Crystal	Symmetry	Functional	Result
Pd3SnO5	#10	r²SCAN+rVV10	theoretical energy band gap 0.00 eV
Sc5Al3N8	#71	DFT (r2SCAN)	lowest ω_opt(Γ) (< 0 if imaginary) 19.08 cm^-1
TaMnCo	#74	DFT (r2SCAN)	ε_2 at 0.5 eV excluding the intraband (Drude) term 66; ε_2 at 0.75 eV excluding the intraband (Drude) term 48; ε_2 at 1 eV excluding the intraband (Drude) term 43; ε_2 at 1.25 eV excluding the intraband (Drude) term 38; ε_2 at 1.5 eV excluding the intraband (Drude) term 35; ε_2 at 2 eV excluding the intraband (Drude) term 32
ZnAlON	#29	DFT (r2SCAN)	Raman shift of the strongest line 667 cm^-1; area fraction of the most intense Raman line in per cent 11; scattering efficiency of the strongest Raman line 12 ×10⁻⁹ per cm per sr; total Raman scattering efficiency 110 ×10⁻⁹ per cm per sr; orientationally averaged clamped-ion permittivity 4.11